MgNi2O4 (I41/amd)
functional: Boltzmann equation in r²SCAN+U
remark: without scattering by spins
r2SCAN+U Boltzmann-transport phonon thermal conductivity anisotropy factor (highest/lowest direction) at T = 300 K: 1.29
lattice thermal conductivity along the least conductive direction at 300 K (BTE, r2SCAN+U): 18.67 W/m-K
average κ_lat (r2SCAN+U, 300 K): 22.3 W/m-K

MnAlSiO₅ (Pnnm)
functional: r²SCAN+U and HSE06
ωLO,max: 1060 cm-1

hexagonal NbAu₂(101̄1) deposited on hexagonal AlN(101̄0)
functional: r²SCAN+rVV10
remark: this method failed a lab check: work of separation
interfacial work of separation: 2.73 J/m²

RbTlCaF₄ (I4mm)
functional: r²SCAN
number of electrons in occupied 2p states per F atom: 5.8
centroid of the occupied F 2p PDOS (E_VBM = 0): -1.80 eV

K₂MgZr₂Se₆ (C2/m)
functional: r²SCAN+rVV10
effective hole mass parallel to b: 0.41 m_e
hole effective mass along a: 0.45 m_e
effective mass of holes along c*: 12 m_e

tavorite iron fluorosulfate (C2/c)
functional: r²SCAN+U
calculated lowest direct bandgap: 2.76 eV

monoclinic hafnium oxide (P2₁/c), substitutional Si on the Hf site adjacent to substitutional Ba on the Hf site
functional: PBE0
binding energy Eb (Ba_Hf (q = -2) + Si_Hf (q = 0) ⇌ (Ba_Hf–Si_Hf) (q = -2), positive = bound): 1.40 eV

Ba₃Ta₂Se₉ (P2₁/c)
functional: r²SCAN+rVV10
E_hull: 0.0 meV atom⁻¹
cohesive energy (E_coh): 4.92 eV atom⁻¹
mass density: 6.19 g/cm3
formation energy with SOC: -1.512 eV atom⁻¹